{"formula": "Li3MgNiO2F3", "sg": "I4mm", "case": "(110) surface", "xc": "r²SCAN", "surface energy [J/m²]": 0.74}
{"formula": "Ra3Np2N6", "sg": "I4/mmm", "xc": "r²SCAN", "net moment [μB per atom]": 0.00}
{"formula": "Ba2Pd5Ge4", "sg": "Fmmm", "xc": "r²SCAN", "width of hyperbolic range [eV]": 0.00, "mean interband ε2 from 800 to 2500 nm": 31}
{"formula": "PtPdNi₄", "sg": "C2/m", "xc": "r²SCAN", "bulk modulus [GPa]": 208}